DFT results

CaCl2-type CaBr2 [Pnnm] by r2SCAN+rVV10 and r2SCAN => electron polaron coupling constant α 3.87, polaron binding energy for electrons 102 meV, electron polaron effective mass 2.0 mₑ, αh 4.62, polaron binding energy Ep (holes) 126 meV, averaged LO-phonon energy ELO 25 meV
InSbSe3 [Pnma] by r2SCAN+rVV10 and r2SCAN => electron polaron coupling constant α 1.06, polaron binding energy for electrons 20 meV, electron polaron effective mass 0.45 mₑ, averaged LO-phonon energy ELO 19 meV
GaLiSe2 [Pna21] by DFT (r2SCAN) => electron polaron coupling constant α 0.682, polaron binding energy for electrons 25 meV, electron polaron effective mass 0.33 mₑ, αh 1.17, polaron binding energy Ep (holes) 44 meV, polaron mass for holes 0.95 mₑ
Cu2CdSiS4 [Pmn21] by DFT (r2SCAN) => electron polaron coupling constant α 0.409, polaron binding energy for electrons 14 meV, electron polaron effective mass 0.25 mₑ, αh 0.850, polaron binding energy Ep (holes) 29 meV, polaron mass for holes 1.1 mₑ
matlockite-type BaIF by r2SCAN+rVV10 and r2SCAN => electron polaron coupling constant α 2.85, polaron binding energy for electrons 73 meV, electron polaron effective mass 0.86 mₑ, αh 5.19, polaron binding energy Ep (holes) 137 meV, averaged LO-phonon energy ELO 25 meV
AgLaTeS [R-3m] by r2SCAN+rVV10 and r2SCAN => electron polaron coupling constant α 1.38, polaron binding energy for electrons 36 meV, electron polaron effective mass 1.1 mₑ, αh 1.66, polaron binding energy Ep (holes) 43 meV, averaged LO-phonon energy ELO 25 meV
Li14P2O3N6 [P-3] by DFT (r2SCAN) => electron polaron coupling constant α 1.74, polaron binding energy for electrons 156 meV, electron polaron effective mass 0.92 mₑ, αh 4.29, polaron binding energy Ep (holes) 405 meV, averaged LO-phonon energy ELO 88 meV
ordered BeTe0.75Se0.25 [P-4m2] by DFT (r2SCAN) => electron polaron coupling constant α 0.283, polaron binding energy for electrons 17 meV, electron polaron effective mass 0.40 mₑ, αh 0.299, polaron binding energy Ep (holes) 18 meV, polaron mass for holes 0.42 mₑ
YAgTeSe [P21] by r2SCAN+rVV10 and r2SCAN => electron polaron coupling constant α 1.07, polaron binding energy for electrons 26 meV, electron polaron effective mass 0.77 mₑ, αh 0.844, polaron binding energy Ep (holes) 20 meV, polaron mass for holes 0.47 mₑ
Ag3AsO4 [C2/c] by DFT (r2SCAN) => electron polaron coupling constant α 1.68, polaron binding energy for electrons 49 meV, electron polaron effective mass 0.71 mₑ, αh 3.08, polaron binding energy Ep (holes) 93 meV, polaron mass for holes 3.5 mₑ
V4SrCs2O12 [P4/mmm] by DFT (r2SCAN) => electron polaron coupling constant α 6.01, αh 6.65, averaged LO-phonon energy ELO 42 meV
Li3TaO4 [P2/c] by DFT (r2SCAN) => electron polaron coupling constant α 3.60, polaron binding energy for electrons 309 meV, electron polaron effective mass 3.5 mₑ, averaged LO-phonon energy ELO 82 meV
LaCaAsSe [R3m] by r2SCAN+rVV10 and r2SCAN => electron polaron coupling constant α 0.973, polaron binding energy for electrons 27 meV, electron polaron effective mass 0.43 mₑ, αh 1.33, polaron binding energy Ep (holes) 37 meV, polaron mass for holes 0.97 mₑ
VPrO4 [I41/amd] by DFT (r2SCAN) => electron polaron coupling constant α 2.69, polaron binding energy for electrons 168 meV, electron polaron effective mass 1.9 mₑ, αh 6.27, averaged LO-phonon energy ELO 60 meV
SnTaV3O12 [R3c] by DFT (r2SCAN) => electron polaron coupling constant α 4.70, polaron binding energy for electrons 353 meV, averaged LO-phonon energy ELO 70 meV
Ba4ZrN4 [P-1] by DFT (r2SCAN) => electron polaron coupling constant α 2.10, polaron binding energy for electrons 86 meV, αh 2.45, polaron binding energy Ep (holes) 99 meV, polaron mass for holes 2.0 mₑ, averaged LO-phonon energy ELO 39 meV
MnLaBaN4 [P21/m] by DFT (r2SCAN) => electron polaron coupling constant α 3.69, polaron binding energy for electrons 137 meV, αh 4.52, polaron binding energy Ep (holes) 171 meV, averaged LO-phonon energy ELO 34 meV
BeMgSi2As4 [I-4] by DFT (r2SCAN) => electron polaron coupling constant α 0.169, polaron binding energy for electrons 8.3 meV, electron polaron effective mass 0.40 mₑ, αh 0.212, polaron binding energy Ep (holes) 10 meV
Ba3Ga10GeO20 [C2/m] by DFT (r2SCAN) => electron polaron coupling constant α 2.16, polaron binding energy for electrons 109 meV, electron polaron effective mass 0.50 mₑ, αh 8.66, averaged LO-phonon energy ELO 49 meV
HgCdAsBr [Pmma] by r2SCAN+rVV10 and r2SCAN => electron polaron coupling constant α 0.756, polaron binding energy for electrons 11 meV, electron polaron effective mass 0.20 mₑ, averaged LO-phonon energy ELO 15 meV
BeZnTe2 [Pmn21] by r2SCAN+rVV10 and r2SCAN => electron polaron coupling constant α 0.416, polaron binding energy for electrons 14 meV, electron polaron effective mass 0.43 mₑ, αh 0.401, polaron binding energy Ep (holes) 14 meV, averaged LO-phonon energy ELO 34 meV
CdRbCl3 [Pnma] by r2SCAN+rVV10 and r2SCAN => electron polaron coupling constant α 2.92, polaron binding energy for electrons 72 meV, electron polaron effective mass 0.79 mₑ, averaged LO-phonon energy ELO 24 meV
Ca3Sc2Si3O12 [Ia-3d] by DFT (r2SCAN) => electron polaron coupling constant α 2.73, polaron binding energy for electrons 217 meV, electron polaron effective mass 1.6 mₑ, αh 4.17, polaron binding energy Ep (holes) 339 meV, averaged LO-phonon energy ELO 77 meV
Cd(C2H6OS)2(SCN)2 [P-1] by r2SCAN+rVV10 and r2SCAN => electron polaron coupling constant α 5.63, averaged LO-phonon energy ELO 24 meV
ZrIrSb [F-43m] by DFT (r2SCAN) => electron polaron coupling constant α 0.307, polaron binding energy for electrons 8.2 meV, electron polaron effective mass 0.44 mₑ, αh 0.379, polaron binding energy Ep (holes) 10 meV, polaron mass for holes 0.65 mₑ
SrO3 [Aea2] by DFT (r2SCAN) => electron polaron coupling constant α 5.61, αh 7.26, averaged LO-phonon energy ELO 33 meV
GaCdSbSe [R3m] by r2SCAN+rVV10 and r2SCAN => electron polaron coupling constant α 0.117, polaron binding energy for electrons 3.0 meV, electron polaron effective mass 0.060 mₑ, αh 0.279, polaron binding energy Ep (holes) 7.1 meV, polaron mass for holes 0.36 mₑ
La2OS2 [P21/c] by DFT (r2SCAN) => electron polaron coupling constant α 3.08, polaron binding energy for electrons 139 meV, averaged LO-phonon energy ELO 43 meV
LaCa2SbO6 [Pc] by DFT (r2SCAN) => electron polaron coupling constant α 2.54, polaron binding energy for electrons 156 meV, electron polaron effective mass 1.0 mₑ, averaged LO-phonon energy ELO 59 meV
BaBePO4F [Cc] by DFT (r2SCAN) => electron polaron coupling constant α 3.63, polaron binding energy for electrons 169 meV, electron polaron effective mass 1.1 mₑ, averaged LO-phonon energy ELO 44 meV
SnCs2F6 [P-3m1] by DFT (r2SCAN) => electron polaron coupling constant α 5.66, αh 29.6, averaged LO-phonon energy ELO 27 meV
Na3SbO4 [P2/c] by DFT (r2SCAN) => electron polaron coupling constant α 2.52, polaron binding energy for electrons 134 meV, electron polaron effective mass 0.67 mₑ, αh 10.9, averaged LO-phonon energy ELO 51 meV